Computed values

crystal & symmetry & case & method & result \\
\hline
Br3LiNa2 & Immm & - & r²SCAN+rVV10 & energy above hull 13 meV/atom; cohesive energy 3.15 eV/atom; density 3.39 g/cm³ \\
RuSeTe & P213 & - & r²SCAN+rVV10 & mean linear thermal expansion at 300 K in the full quasi-harmonic approximation by r2SCAN 7.6 10⁻⁶/K; share of the positive part of the expansion at 300 K that modes with a negative Grüneisen parameter cancel, by r2SCAN 0.00 % \\
OS2Tm2 & P21/c & T = 600 K & r²SCAN & median free path (heat carriers) 20 nm; median speed (heat carriers) 2.2 km/s; median lifetime (heat carriers) 7.9 ps \\
CuF4Ni & Pc & - & r²SCAN+U & switching barrier upper bound 310 meV/atom; polar well depth upper bound -17.5 meV/atom; ideal switching field upper bound 251 MV/cm; non-polar reference's energy above the crystal -17.5 meV/atom \\